Simulation summary

r²SCAN predicts that Ba2Au2SnAs in P-6m2 has a (ρλ)_max (worst transport axis) of 575 ×10⁻¹⁶ Ω m² and a degree of transport spin polarisation of -14 %.
r²SCAN gives ScLa$_{5}$ in P$\bar{6}$2m a (ρλ)_max (worst transport axis) of 21.7 ×10⁻¹⁶ Ω m².
r²SCAN gives ZrAgSn2 in P4/nmm a (ρλ)_max (worst transport axis) of 22.6 ×10⁻¹⁶ Ω m².
r²SCAN+rVV10 predicts that MoVSe$_{2}$S$_{2}$ in P$\bar{6}$m2 has a (ρλ)_max (worst transport axis) of 646 ×10⁻¹⁶ Ω m² and a degree of transport spin polarisation of 47 %.
r²SCAN+rVV10 gives PdCoLa$_{4}$I$_{2}$ in P2/m a (ρλ)_max (worst transport axis) of 223 ×10⁻¹⁶ Ω m².
r²SCAN gives Ag8Al2Sn in C2/m a (ρλ)_max (worst transport axis) of 12.1 ×10⁻¹⁶ Ω m².
r²SCAN predicts that YHfSn in P4/nmm has a (ρλ)_max (worst transport axis) of 69.6 ×10⁻¹⁶ Ω m² and a degree of transport spin polarisation of 2 %.
r²SCAN predicts that Ir$_{9}$LaSr$_{2}$ in R$\bar{3}$m has a (ρλ)_max (worst transport axis) of 21.5 ×10⁻¹⁶ Ω m².
r²SCAN predicts that CaYRh2 in P4/mmm has a (ρλ)_max (worst transport axis) of 13.6 ×10⁻¹⁶ Ω m².
r²SCAN gives MoP$_{2}$ in Cmc2$_{1}$ a (ρλ)_max (worst transport axis) of 92.5 ×10⁻¹⁶ Ω m².
r²SCAN gives FePd3Pt2 in P21/m a (ρλ)_max (worst transport axis) of 20.1 ×10⁻¹⁶ Ω m² and a degree of transport spin polarisation of 28 %.
r²SCAN gives AlIrSc in Pnma a (ρλ)_max (worst transport axis) of 23.8 ×10⁻¹⁶ Ω m².
r²SCAN gives Ir$_{3}$Co in Pmmm a (ρλ)_max (worst transport axis) of 10.5 ×10⁻¹⁶ Ω m².
r²SCAN gives Ga$_{2}$ZnNi$_{5}$ in Cmmm a (ρλ)_max (worst transport axis) of 30.6 ×10⁻¹⁶ Ω m².
r²SCAN predicts that Ba2LaMg in P4mm has a (ρλ)_max (worst transport axis) of 122 ×10⁻¹⁶ Ω m² and a degree of transport spin polarisation of 14 %.
r²SCAN gives Zr$_{3}$SiC in Cmcm a (ρλ)_max (worst transport axis) of 24.9 ×10⁻¹⁶ Ω m².
r²SCAN+rVV10 gives Pt2AsTe in R3m a (ρλ)_max (worst transport axis) of 21.5 ×10⁻¹⁶ Ω m².
r²SCAN predicts that HfCo2Ni in P4/mmm has a (ρλ)_max (worst transport axis) of 15.2 ×10⁻¹⁶ Ω m² and a degree of transport spin polarisation of -34 %.
r²SCAN predicts that Sr2Ag3In2 in Cmcm has a (ρλ)_max (worst transport axis) of 34.6 ×10⁻¹⁶ Ω m².
r²SCAN predicts that Ni$_{19}$Si$_{12}$ in C2 has a (ρλ)_max (worst transport axis) of 20.9 ×10⁻¹⁶ Ω m².
r²SCAN+rVV10 predicts that IrNi$_{2}$Ba$_{2}$ in R$\bar{3}$m has a (ρλ)_max (worst transport axis) of 112 ×10⁻¹⁶ Ω m².
r²SCAN gives IrSrO$_{3}$ in R$\bar{3}$c a (ρλ)_max (worst transport axis) of 29.2 ×10⁻¹⁶ Ω m² and a degree of transport spin polarisation of -98 %.
r²SCAN+rVV10 predicts that FrCr5Te8 in C2/m has a (ρλ)_max (worst transport axis) of 240 ×10⁻¹⁶ Ω m² and a degree of transport spin polarisation of 97 %.
r²SCAN+U gives MnAg$_{3}$Cl$_{2}$F$_{6}$ in C2/m a (ρλ)_max (worst transport axis) of 133 ×10⁻¹⁶ Ω m².
r²SCAN gives CoZrSc$_{2}$ in Cmcm a (ρλ)_max (worst transport axis) of 52.3 ×10⁻¹⁶ Ω m².
r²SCAN predicts that Ti8Mo2Mn in C2/m has a (ρλ)_max (worst transport axis) of 24.7 ×10⁻¹⁶ Ω m².
r²SCAN gives Al$_{11}$MnSr in C2/m a (ρλ)_max (worst transport axis) of 35.0 ×10⁻¹⁶ Ω m².
r²SCAN gives Co5Pt6Cu in Cmmm a (ρλ)_max (worst transport axis) of 14.7 ×10⁻¹⁶ Ω m² and a degree of transport spin polarisation of 70 %.
r²SCAN gives Y2Co5Ni5 in Pmmm a (ρλ)_max (worst transport axis) of 22.1 ×10⁻¹⁶ Ω m² and a degree of transport spin polarisation of 56 %.
r²SCAN predicts that CuNi$_{9}$Nb$_{2}$ in P4/mmm has a (ρλ)_max (worst transport axis) of 35.7 ×10⁻¹⁶ Ω m² and a degree of transport spin polarisation of -7 %.
r²SCAN predicts that Al$_{5}$CoY in P4/mmm has a (ρλ)_max (worst transport axis) of 40.6 ×10⁻¹⁶ Ω m².
r²SCAN predicts that ZnCu$_{3}$Y$_{2}$ in Fmmm has a (ρλ)_max (worst transport axis) of 11.2 ×10⁻¹⁶ Ω m².